Computed values

Au2PtY (I4/mmm) by DFT-PBEsol -> elastic tensor component C13 124.8 GPa, elastic tensor component C33 197.6 GPa, elastic tensor component C44 63.42 GPa, Drude plasma energy ħω_p averaged over directions 4.858 eV, intraband plasma frequency ωp (E ∥ ab) 4.950 eV, c-axis Drude plasma frequency 4.668 eV
AlRb2H5 (P4/mmm) by hybrid DFT (HSE06) -> elastic tensor component C13 10.64 GPa, elastic tensor component C33 54.30 GPa, elastic tensor component C44 16.74 GPa, Poisson's ratio (Voigt–Reuss–Hill average) 0.200, polycrystalline P-wave velocity 4.045 km s⁻¹, transverse sound velocity vt of the polycrystalline aggregate 2.477 km s⁻¹
PdWTiHf (P4mm) by DFT-PBEsol -> elastic tensor component C13 134.1 GPa, elastic tensor component C33 259.5 GPa, elastic tensor component C44 68.89 GPa, Drude plasma energy ħω_p averaged over directions 4.646 eV, intraband plasma frequency ωp (E ∥ ab) 5.025 eV, c-axis Drude plasma frequency 3.776 eV
Zn3STe2 (P3m1) by GAM -> elastic tensor component C13 20.12 GPa, elastic tensor component C33 86.15 GPa, elastic tensor component C44 19.44 GPa, Poisson's ratio (Voigt–Reuss–Hill average) 0.277, polycrystalline P-wave velocity 3.764 km s⁻¹, transverse sound velocity vt of the polycrystalline aggregate 2.090 km s⁻¹
Sr2AsI (R-3m) by DFT-PBEsol -> elastic tensor component C13 17.93 GPa, elastic tensor component C33 42.91 GPa, elastic tensor component C44 18.15 GPa, Poisson's ratio (Voigt–Reuss–Hill average) 0.245, polycrystalline P-wave velocity 3.439 km s⁻¹, transverse sound velocity vt of the polycrystalline aggregate 2.000 km s⁻¹
FePd2Co2 (I4mm) by DFT-PBEsol -> elastic tensor component C13 185.0 GPa, elastic tensor component C33 274.9 GPa, elastic tensor component C44 110.1 GPa, largest atomic spin magnetic moment 2.826 μ_B, Poisson's ratio (Voigt–Reuss–Hill average) 0.328, polycrystalline P-wave velocity 5.570 km s⁻¹
Ag3NbSeTe3 (R3m) by DFT (r2SCAN) -> elastic tensor component C13 15.63 GPa, elastic tensor component C33 35.45 GPa, elastic tensor component C44 13.57 GPa, Poisson's ratio (Voigt–Reuss–Hill average) 0.280, polycrystalline P-wave velocity 2.548 km s⁻¹, transverse sound velocity vt of the polycrystalline aggregate 1.408 km s⁻¹
GaPd2Ba (R-3m) by DFT-PBEsol -> elastic tensor component C13 33.85 GPa, elastic tensor component C33 82.51 GPa, elastic tensor component C44 13.95 GPa, Drude plasma energy ħω_p averaged over directions 4.522 eV, intraband plasma frequency ωp (E ∥ ab) 5.238 eV, directionally averaged resistivity–mean free path product 14.18 10⁻¹⁶ Ω m²
YLa2Mg (P4mm) by SOGGA -> elastic tensor component C13 28.91 GPa, elastic tensor component C33 42.24 GPa, elastic tensor component C44 36.36 GPa, Poisson's ratio (Voigt–Reuss–Hill average) 0.231, polycrystalline P-wave velocity 3.426 km s⁻¹, transverse sound velocity vt of the polycrystalline aggregate 2.026 km s⁻¹
GaPd2Mg (P4/mmm) by DFT (r2SCAN) (remark: doubtful: it relaxed to a cell whose proportions differ from the given one's by over 8%) -> elastic tensor component C13 126.4 GPa, elastic tensor component C33 144.6 GPa, elastic tensor component C44 66.38 GPa, Poisson's ratio (Voigt–Reuss–Hill average) 0.382, polycrystalline P-wave velocity 4.575 km s⁻¹, transverse sound velocity vt of the polycrystalline aggregate 1.998 km s⁻¹
Bi2STeBr2 (P3m1) by optPBE-vdW -> elastic tensor component C13 9.83 GPa, elastic tensor component C33 20.68 GPa, elastic tensor component C44 6.49 GPa, Poisson's ratio (Voigt–Reuss–Hill average) 0.279
SrIrZnGa (R3m) by DFT-PBEsol -> elastic tensor component C13 29.83 GPa, elastic tensor component C33 95.36 GPa, elastic tensor component C44 14.68 GPa, Drude plasma energy ħω_p averaged over directions 4.308 eV, intraband plasma frequency ωp (E ∥ ab) 5.086 eV, directionally averaged resistivity–mean free path product 15.67 10⁻¹⁶ Ω m²
Al2CuLiTe4 (I-4) by DFT-PBEsol -> elastic tensor component C13 34.95 GPa, elastic tensor component C33 59.75 GPa, elastic tensor component C44 23.58 GPa, Poisson's ratio (Voigt–Reuss–Hill average) 0.312, polycrystalline P-wave velocity 3.765 km s⁻¹, transverse sound velocity vt of the polycrystalline aggregate 1.968 km s⁻¹
ScTiBr6 (R-3) by DFT-PBEsol -> elastic tensor component C13 18.32 GPa, elastic tensor component C33 61.20 GPa, elastic tensor component C44 27.63 GPa, largest atomic spin magnetic moment 0.853 μ_B, Poisson's ratio (Voigt–Reuss–Hill average) 0.178, polycrystalline P-wave velocity 3.496 km s⁻¹
WPt2Al (P4/mmm) by DFT (r2SCAN) -> elastic tensor component C13 204.7 GPa, elastic tensor component C33 358.9 GPa, elastic tensor component C44 95.77 GPa, Poisson's ratio (Voigt–Reuss–Hill average) 0.329, polycrystalline P-wave velocity 4.832 km s⁻¹, transverse sound velocity vt of the polycrystalline aggregate 2.442 km s⁻¹
SnSi5 (I-4m2) by BEEF-vdW -> elastic tensor component C13 49.14 GPa, elastic tensor component C33 131.9 GPa, elastic tensor component C44 62.69 GPa, Poisson's ratio (Voigt–Reuss–Hill average) 0.218, empirical-model Hv 8.010 GPa, polycrystalline P-wave velocity 6.822 km s⁻¹
CuIrW2 (I4/mmm) by DFT-PBEsol -> elastic tensor component C13 237.4 GPa, elastic tensor component C33 427.5 GPa, elastic tensor component C44 152.6 GPa, Poisson's ratio (Voigt–Reuss–Hill average) 0.368
Ga2BaO4 (I41/a) by HISS+SOC -> elastic tensor component C13 110.9 GPa, elastic tensor component C33 279.5 GPa, elastic tensor component C44 18.33 GPa, Poisson's ratio (Voigt–Reuss–Hill average) 0.395, polycrystalline P-wave velocity 5.100 km s⁻¹, transverse sound velocity vt of the polycrystalline aggregate 2.124 km s⁻¹
AuCs5Cl4 (I4/mmm) by DFT-PBEsol -> elastic tensor component C13 4.42 GPa, elastic tensor component C33 31.94 GPa, elastic tensor component C44 3.48 GPa, Poisson's ratio (Voigt–Reuss–Hill average) 0.302, polycrystalline P-wave velocity 2.338 km s⁻¹, transverse sound velocity vt of the polycrystalline aggregate 1.246 km s⁻¹
AgK5O2Te (P4/mmm) by DFT-PBEsol -> elastic tensor component C13 15.26 GPa, elastic tensor component C33 52.61 GPa, elastic tensor component C44 7.67 GPa, Poisson's ratio (Voigt–Reuss–Hill average) 0.298, polycrystalline P-wave velocity 3.651 km s⁻¹, transverse sound velocity vt of the polycrystalline aggregate 1.959 km s⁻¹